{"formula": "BaTiPt", "sg": "No. 129", "xc": "r2SCAN meta-GGA", "unit cell volume [Å³]": 159.1, "number of formula units Z": 2, "volume per atom [Å³]": 26.51}
{"formula": "MgAl2Se2S2", "sg": "No. 166", "xc": "r²SCAN+rVV10", "unit cell volume (hexagonal axes, 21 atoms) [Å³]": 411.6}
{"formula": "NaBa4Y3H6O6", "sg": "No. 14", "xc": "r2SCAN meta-GGA", "unit cell volume (40 atoms) [Å³]": 680.4}
{"formula": "VMo2TaSe8", "sg": "No. 156", "xc": "rev-vdW-DF2", "volume of the conventional unit cell (Z = 1) [Å³]": 249.9}